DFT results

[r2SCAN meta-GGA] CaSiP2 (I-42d): cell volume V = 345.9 Å³, number of formula units Z = 4, volume per atom = 21.62 Å³
[r2SCAN meta-GGA] trigonal ordered Rb1.5Na0.5AgH3 (P-3m1): cell volume V = 254.6 Å³, number of atoms in the cell = 12
[SevenNet-l3i5 (machine-learned potential)] hexagonal HfVN2 (P-6m2): cell volume V = 41.17 Å³, number of formula units Z = 1
[HSE06 hybrid DFT] KSrRhH6 (F-43m): cell volume V = 464.3 Å³, number of atoms in the cell = 36, volume per atom = 12.90 Å³
[SCAN] wurtzite indium mononitride (P6_3mc): cell volume V = 61.85 Å³, number of atoms in the cell = 4
[HSE06+D3] monoclinic Hg3SeS2 (Cc): cell volume V (Z = 4) = 623.0 Å³
[r2SCAN meta-GGA] La2NiAu2 (C2/m): cell volume V = 484.2 Å³, number of formula units Z = 4
[r2SCAN meta-GGA] Ac2SiO4(CO3) (P-1): cell volume V (Z = 2) = 305.4 Å³
[DFT-LDA] orthorhombic FeCuO4 (Amm2): cell volume V (Z = 2) = 106.9 Å³, volume per atom = 8.904 Å³
[PET-OMAD-S (machine-learned potential)] hexagonal Sc2CuAg3Al6 (P-6m2): cell volume V (Z = 1) = 204.8 Å³
[r2SCAN meta-GGA] θ-Al2Cu (I4/mcm): cell volume V (12 atoms) = 172.5 Å³
[r2SCAN meta-GGA] hexagonal Zr3Nb2Ge3 (P6_3/mcm): cell volume V = 297.6 Å³, number of formula units Z = 2
[r2SCAN meta-GGA] trigonal RuPt2 (P-3m1): cell volume V (Z = 1) = 44.07 Å³
[DFT (PBEsol)] rhombohedral ordered In0.8Al0.2Sb (R3m): cell volume V (hexagonal axes, 30 atoms) = 1004 Å³
[DFT (PBEsol)] CdRh2O4 (Fd-3m): cell volume V (56 atoms) = 675.5 Å³
[DFT (PBEsol)] rhombohedral KScSSe (R3m): cell volume V (hexagonal axes) = 285.5 Å³, number of formula units Z = 3
[GAM] rhombohedral Hg3ZnTe4 (R3m): cell volume V (hexagonal axes) = 899.4 Å³, number of formula units Z = 3
[HSE06 hybrid DFT] rhombohedral Hf2V3Mn (R-3m): cell volume V (hexagonal axes, 18 atoms) = 277.6 Å³
[DFT (PBEsol)] tetragonal W2TeO9 (P4/mmm): cell volume V = 163.9 Å³, number of atoms in the cell = 12
[r2SCAN meta-GGA] CaLu2SnO6 (R3): cell volume V (hexagonal axes) = 404.0 Å³, number of formula units Z = 3
[r2SCAN meta-GGA] orthorhombic Al3GaSi2O10 (Pnn2): cell volume V = 349.5 Å³, number of formula units Z = 2
[SevenNet-0 (machine-learned potential)] trigonal Ta5VCN5 (P3m1): cell volume V = 129.8 Å³, number of atoms in the cell = 12
[r2SCAN+rVV10] rhombohedral GeI3F (R3m): cell volume V (hexagonal axes) = 566.9 Å³, number of atoms in the cell = 15, volume per atom = 37.79 Å³
[DFT (PBEsol)] monoclinic MgZn3Se2Te2 (Pm): cell volume V = 209.1 Å³, number of formula units Z = 1, volume per atom = 26.13 Å³